- tetragonal MgNbMoO6 in P42nm: r²SCAN+U calculated energy band gap 1.40 eV
- monoclinic ruthenium tetraphosphide, absolute temperature 600 K: r²SCAN κ_ph 9.9 W m⁻¹ K⁻¹, phonon thermal conductivity of the isotopically pure crystal 10 W m⁻¹ K⁻¹, polycrystalline lattice thermal conductivity (100 nm grain size) 6.7 W m⁻¹ K⁻¹, lattice component of thermal diffusivity 3.9 mm²/s, volumetric specific heat at constant volume 2.52 MJ/(m³ K), heat-capacity-weighted mean anharmonic linewidth relative to frequency (%) 1.1
- hexagonal Hf4CuAlN2 in P-6m2: r²SCAN optical reflectivity R at 450 nm 51 %, optical reflectivity R at 550 nm 45 %, optical reflectivity R at 633 nm 46 %, optical reflectivity R at 650 nm 49 %
- tetragonal Ra2H2Te in I4/mmm: r²SCAN+rVV10 energy offset between the first and second valence bands 0.00 eV
- BeAg2GeTe3Se in P1, +3% biaxial strain in the (001) plane, other dimensions held: HSE06 frequency of the lowest Γ-point optical mode (negative values denote imaginary frequencies) 30.66 cm⁻¹
- Pb2O(SeO4) in C2/m, electrons: r²SCAN with spin–orbit coupling S at carrier concentration 1e+18 cm⁻³ and T = 900 K -622 uV/K, S at carrier concentration 1e+19 cm⁻³ and T = 900 K -424 uV/K, S at carrier concentration 1e+20 cm⁻³ and T = 900 K -232 uV/K, S at carrier concentration 1e+21 cm⁻³ and T = 900 K -79 uV/K
- tetragonal V3Mo2Ru in P4/mmm: PBEsol+DMFT calculated energy band gap 0.00 eV
- Cs2Ba2NpO6 in C2/m: r²SCAN m_e* 25.00 m_0